First-principles data

Task: estimate the AM05 result for Fe2Pd (space group P-6m2) (remark: another spin order may be lower).
Answer: total spin moment per formula unit 4.68 μB

Task: estimate the r2SCAN+U result for Na2MnF5 (space group P4/mcc).
Answer: total spin moment per formula unit 0.00 μB

Task: estimate the GGA-PBE result for K$_{2}$EuGeSe$_{5}$ (space group #14) (remark: it relaxed far from the starting structure; in its own antiferromagnetic order).
Answer: total spin moment per formula unit 0.00 μB

Task: estimate the LDA result for MnFe2Al3 (space group P4/mmm).
Answer: total spin moment per formula unit 3.01 μB

Q: What does r2SCAN+rVV10 give for MnNi$_{4}$Ge (space group #216)?
A: The total spin moment per formula unit is 5.74 μB.

Task: estimate the r²SCAN result for monoclinic dysprosium niobate (remark: other calculations of this phase find no net moment).
Answer: total spin moment per formula unit 5.00 μB

Q: What does r2SCAN+D4 give for HgC4N2H14Cl4 (space group P21/c)?
A: The total spin moment per formula unit is 0.00 μB.

Task: estimate the r²SCAN result for HgZnSeI2 (space group Cm).
Answer: total spin moment per formula unit 0.00 μB

Task: estimate the r²SCAN result for γ-Nb$_{4}$N$_{3}$ (space group #139).
Answer: total spin moment per formula unit 0.00 μB

Q: What does HSE06 give for B-Ta2O5 (space group C2/c)?
A: The total spin moment per formula unit is 0.00 μB.

Q: What does GGA-PBE give for K$_{2}$Mo$_{2}$RuAs$_{3}$ (space group #38)?
A: The total spin moment per formula unit is 0.00 μB.

Task: estimate the GGA-PBEsol result for tetragonal ErCo2Si2 (space group I4/mmm) (remark: other calculations of this phase find no net moment).
Answer: total spin moment per formula unit 2.55 μB

Task: estimate the r²SCAN result for TaSiB (space group Cmcm).
Answer: total spin moment per formula unit 0.00 μB

Q: What does r²SCAN give for Co$_{13}$Pt$_{3}$ (space group #44)?
A: The total spin moment per formula unit is 25.32 μB.

Task: estimate the r²SCAN result for OsFe2Pt (space group P4/mmm).
Answer: total spin moment per formula unit 0.00 μB

Q: What does r2SCAN+U+rVV10 give for Pb$_{2}$TiO$_{3}$ (space group #11)?
A: The total spin moment per formula unit is 0.00 μB.